Computed values

Boltzmann transport at a constant relaxation time (r²SCAN's bands fitted to HSE06's, with spin-orbit coupling) predicts that barium strontium lead telluride (BaSr2PbTe4) (space group Pmmm) (temperature: 600, bands: hse06, doping: 21) has a thermopower at 600 K for electron doping of 10²¹ cm⁻³ within the constant scattering time approximation of -32 μV/K, an inertial (conductivity) effective mass at 10²¹ electrons/cm³ and 600 K of 0.35 mₑ, a Fermi surface complexity factor at an electron concentration of 10²¹ cm⁻³ and 600 K of 1.9, a (S²σ)_max for electron doping (CRTA, τ = 10 fs, T = 600 K) of 51.2 μW/(cm K²), a peak thermoelectric power factor (PF) for electrons along the most favorable axis at 600 K with a constant relaxation time of 10 fs of 149.0 μW/(cm K²) and a thermoelectric power factor (PF) anisotropy ratio, best/worst axis, with electron doping optimized for the best axis (T = 600 K) of 103.9.

hybrid DFT (HSE06) predicts that yttrium selenide (YSe3) (space group Cmcm) has a computed band gap Eg of 0.00 eV.

DFT (r2SCAN) predicts that the Ti-Zn-Ga compound Ti5Zn2Ga (space group I4/mmm) has a Ti 3d electron count per atom (filled states) of 3.0, an occupied Ti 3d band centre relative to EF of -1.37 eV, a Zn 3d electron count per atom (filled states) of 9.9, an occupied Zn 3d band centre relative to EF of -7.32 eV, a Ga 4s electron count per atom (filled states) of 1.2 and an occupied Ga 4s band centre relative to EF of -6.99 eV.

DFT (r2SCAN) predicts that the Co-Ga compound Co5Ga (space group C2/m) has a C46 of 0.1 GPa.

r²SCAN with spin–orbit coupling gives negative charge carriers (e⁻) in cubic CaAuBi (remark: The undoped crystal's own electrons and holes change the coefficient by 10 μV/K or more up to 10²⁰ per cm³ at 300 K, up to 10²⁰ at 600 K and up to 10²¹ at 900 K, and the second set's often at heavier doping and lower temperature too. Those values hang on the overlap, and on giving electrons and holes the same relaxation time. r2SCAN can close a real gap. HSE06 gives these bands no gap) a Seebeck coefficient α for a doping density of 1e+18/cm³ at 600 K of -56 μV/K, a Seebeck coefficient α for a doping density of 1e+19/cm³ at 600 K of -56 μV/K, a Seebeck coefficient α for a doping density of 1e+20/cm³ at 600 K of -54 μV/K and a Seebeck coefficient α for a doping density of 1e+21/cm³ at 600 K of -37 μV/K.

r²SCAN+rVV10 with HSE06 band edges predicts that a SiO2(001) (I-42d)/L-Mg2NF(001) stack has a ΔEv (SiO2 relative to Mg2NF) of -3.81 eV and a ΔEc (SiO2 relative to Mg2NF) of 0.342 eV.

r²SCAN+rVV10 gives ordered Cs0.5Rb0.5H (space group P4/mmm) an effective mass of electrons in the (001) plane of 0.51 mₑ and an electron effective mass me* along the c direction of 0.48 mₑ.

HISS predicts that the Co-Pt-Ni compound CoPtNi3 (space group I4mm) has a magnetic moment of 0.98 Bohr magnetons per atom.

r²SCAN+rVV10 with HSE06 band edges predicts that barium incorporated on the potassium sublattice in antifluorite K2PtCl6 (remark: further charges may be stable) has a zero-phonon line for hole capture in charge state 0 of 2.15 eV, a Franck–Condon relaxation energy on hole trapping by the 0 charge state of 0.94 eV, a mean phonon energy Eph for capture of a hole by the 0 charge state of 27 meV, a lower-bound Huang-Rhys factor for capture of a hole by the defect with charge 0 of 35.1, a classical activation barrier to radiationless hole capture at a centre of charge 0 of 0.40 eV and a vertical emission energy for radiative hole capture by the 0 state of 1.22 eV.

r²SCAN+U predicts that titanium vanadium oxide (TiVO4) (space group Pmn2_1) (600 K) has a frequency below which phonons contribute 50% of κL of 96 cm⁻¹ and a frequency below which phonons contribute 90% of κL of 302 cm⁻¹.

DFT (r2SCAN) predicts that Y2Ta2C3 (space group C2/m) has an absorption cross section per unit volume of a small sphere in water from 400 to 700 nm of 18 μm²/μm³ and an absorption cross section per unit volume of a small sphere in water from 700 to 1350 nm of 6.3 μm²/μm³.

r²SCAN+U+rVV10, by a search for non-collinear orders gives Fe3Sb2O4Br4 (space group Cmce) a total magnetization from a noncollinear calculation of 0.00 μB per formula unit.